Simulation summary

formula	method	remark	result
Ga20Ge44Se36 glass	r2SCAN+rVV10	a learned potential made the glass; this method failed its lab check; its conductivities tend to be low	thermal conductivity (Allen-Feldman, 100 K) 0.229 W m⁻¹ K⁻¹; thermal conductivity (Allen-Feldman, 150 K) 0.252 W m⁻¹ K⁻¹; thermal conductivity (Allen-Feldman, 200 K) 0.262 W m⁻¹ K⁻¹; thermal conductivity (Allen-Feldman, 250 K) 0.268 W m⁻¹ K⁻¹; thermal conductivity (Allen-Feldman, 400 K) 0.274 W m⁻¹ K⁻¹; thermal conductivity (Allen-Feldman, 500 K) 0.275 W m⁻¹ K⁻¹
amorphous Hf79Ti12Zr9 oxide	r2SCAN+rVV10	a learned potential made the glass; this method failed its lab check; its conductivities tend to be low	thermal conductivity (Allen-Feldman, 100 K) 0.426 W m⁻¹ K⁻¹; thermal conductivity (Allen-Feldman, 150 K) 0.603 W m⁻¹ K⁻¹; thermal conductivity (Allen-Feldman, 200 K) 0.739 W m⁻¹ K⁻¹; thermal conductivity (Allen-Feldman, 250 K) 0.839 W m⁻¹ K⁻¹; thermal conductivity (Allen-Feldman, 400 K) 1.00 W m⁻¹ K⁻¹; thermal conductivity (Allen-Feldman, 500 K) 1.05 W m⁻¹ K⁻¹
56.2Al2O3·29.7TiO2·14.1MgO glass	r2SCAN+rVV10	a learned potential made the glass; this method failed its lab check; its conductivities tend to be low	thermal conductivity (Allen-Feldman, 600 K) 1.74 W m⁻¹ K⁻¹
La0.62Hf0.38O1.449N0.161 glass	r2SCAN+rVV10	a learned potential made the glass; this method failed its lab check; its conductivities tend to be low	thermal conductivity (Allen-Feldman, 100 K) 0.421 W m⁻¹ K⁻¹; thermal conductivity (Allen-Feldman, 150 K) 0.554 W m⁻¹ K⁻¹; thermal conductivity (Allen-Feldman, 200 K) 0.645 W m⁻¹ K⁻¹; thermal conductivity (Allen-Feldman, 250 K) 0.706 W m⁻¹ K⁻¹; thermal conductivity (Allen-Feldman, 400 K) 0.796 W m⁻¹ K⁻¹; thermal conductivity (Allen-Feldman, 500 K) 0.822 W m⁻¹ K⁻¹
amorphous Si95H5 at 2.312 g/cm³	r2SCAN+rVV10	a learned potential made the glass; this method failed its lab check; its conductivities tend to be low	thermal conductivity (Allen-Feldman, 100 K) 0.454 W m⁻¹ K⁻¹; thermal conductivity (Allen-Feldman, 150 K) 0.594 W m⁻¹ K⁻¹; thermal conductivity (Allen-Feldman, 200 K) 0.674 W m⁻¹ K⁻¹; thermal conductivity (Allen-Feldman, 250 K) 0.721 W m⁻¹ K⁻¹; thermal conductivity (Allen-Feldman, 400 K) 0.783 W m⁻¹ K⁻¹; thermal conductivity (Allen-Feldman, 500 K) 0.800 W m⁻¹ K⁻¹